First-principles data

| Formula | Symmetry | Case | Method | Result |
|---|---|---|---|---|
| Fe6Mo2CrSi3 | Immm | - | PBEsol | lowest optical phonon frequency at Γ (imaginary shown as negative) 27.61 cm-1 |
| Heusler TiFe2Sn | Fm-3m | +3.6% shear strain between [001] and [110] | PBEsol | lowest optical phonon frequency at Γ (imaginary shown as negative) 230.8 cm-1 |
| Lu4SbSe3 | I4/mmm | - | MACE-MPA-0 (machine-learned potential) | lowest optical phonon frequency at Γ (imaginary shown as negative) 11.40 cm-1 |
| Ir2Ti2Ca | I4/mmm | P = 5 GPa | r2SCAN | lowest optical phonon frequency at Γ (imaginary shown as negative) 112.9 cm-1 |
| MoLaRa2O6 | Fm-3m | (001) plane strained biaxially by -1.5% | r2SCAN | lowest optical phonon frequency at Γ (imaginary shown as negative) -60.98 cm-1 |
| TiSnSiGeO7 | P1 | - | PBEsol | lowest optical phonon frequency at Γ (imaginary shown as negative) 84.66 cm-1; orientationally averaged electronic relative permittivity ε_r,∞ 5.522; directionally averaged long-wavelength refractive index 2.350 |
| CrWSi2C4 | P3m1 | in the WMoSi2C4 lattice | r2SCAN | lowest optical phonon frequency at Γ (imaginary shown as negative) 76.53 cm-1 |
| PdAg8 | I4/mmm | - | GFN1-xTB (tight binding) | lowest optical phonon frequency at Γ (imaginary shown as negative) 90.26 cm-1 |
| GeSi5C2 | Amm2 | - | r2SCAN | lowest optical phonon frequency at Γ (imaginary shown as negative) 93.16 cm-1 |
| Al3Ru2 | I4/mmm | +3.38% shear deformation between [100] and [001] | HSE06 | lowest optical phonon frequency at Γ (imaginary shown as negative) 146.8 cm-1 |
| CuO | F-43m | +1.2% uniaxial strain along [110] | LDA | lowest optical phonon frequency at Γ (imaginary shown as negative) 378.2 cm-1 |
| Ag2InO4 | I41/a | - | PBEsol | lowest optical phonon frequency at Γ (imaginary shown as negative) 95.62 cm-1 |